First-principles data

Formula  Symmetry  Theory  ΔE(VB1–VB2) [eV]
LaAuO2  P63/mmc  r2SCAN  0.00
InGa2As3  Cc  r²SCAN+rVV10  0.00
C6H6CuIN2O  P21/c  r²SCAN+rVV10  0.00
triclinic In3AsSe6  P-1  r²SCAN+rVV10  0.35
tetragonal NaS2  I-42d  r2SCAN  0.00
C14H36Cd2Cl8N6  P-1  r²SCAN+rVV10  0.02
triclinic CsH3P2O7·H2O  P-1  r2SCAN  0.00
monoclinic CsGaBr3  P21/c  r²SCAN+rVV10  0.00
rhombohedral RbTl2HoCl6  R3  r²SCAN+rVV10  0.19
cubic Rb2NaPBr6  Fm-3m  r²SCAN+rVV10  0.45
monoclinic CsLa3CCl6  C2/m  r²SCAN+rVV10  1.48
Sm2Si2O7  P21/c  r2SCAN  0.00
KVO3  Pbcm  r2SCAN  0.00
rhombohedral KH3Cl4  R-3c  r2SCAN  0.00
monoclinic C8H6N4O8  P21/c  r²SCAN+rVV10  0.00
triclinic Sr4TiN4  P-1  r2SCAN  0.11
tetragonal BaAg2Hg2O4  P4/nbm  r2SCAN  0.30
monoclinic Zn2GeSiN4  P21  r2SCAN  0.00
orthorhombic NaAgMgBr4  Imma  r²SCAN+rVV10  0.03
Na2CaMgSb2  Pmc21  r²SCAN+rVV10  0.11
trigonal NaAcFeH6  P3m1  r2SCAN  0.29
monoclinic Cs8O3Br2  C2/m  r²SCAN+rVV10  0.00
rhombohedral K2PbTe3O12  R-3m  r2SCAN  0.00
rhombohedral Na4HgSb2  R-3m  r²SCAN+rVV10  0.00
monoclinic C5H10Cl2O2  Cc  r²SCAN+rVV10  0.00
cubic Ba2ScSbO6  Fm-3m  r2SCAN  0.00
rhombohedral MgIn2SnBr6  R3  r²SCAN+rVV10  0.02
trigonal Na14Mg2O9  P-3  r2SCAN  0.00
orthorhombic Zn2NBr  Pnma  r2SCAN  0.00
triclinic Ca5(AsO4)3F apatite  -  r2SCAN  0.00
CH7N5O3  P-1  r²SCAN+rVV10  0.01
orthorhombic Li5NBr2  Immm  r2SCAN  0.00